Formula; Symmetry; Functional; Spin magnetisation [T]
CCoGaMn2; P4/mmm, #123; r2SCAN + SOC; 1.47
Co2Ni3Pt3; Pmmm; r2SCAN + SOC; 0.91
AgPd3; Cmmm, #65; r2SCAN + SOC; 0.13
Tl3Bi2CrSe6; C2/m; r2SCAN + SOC; 0.11
Co2NiRh; Pmma, #51; r2SCAN + SOC; 1.39
Fe2Ni2Pd3; C2/m, #12; r2SCAN + SOC; 1.14
Fe2Ga; Pnma, #62; r2SCAN + SOC; 1.57
Fe2Ni6Au; C2/m; r2SCAN + SOC; 1.15
Co2FeNRh; P4/mmm, #123; r2SCAN + SOC; 1.60
Mn6TaV5; Cmmm, #65; r2SCAN + SOC; 0.15
ScNi7; P-6m2; r2SCAN + SOC; 0.44
Ni3Pt12Rh; P4/mmm, #123; r2SCAN + SOC; 0.38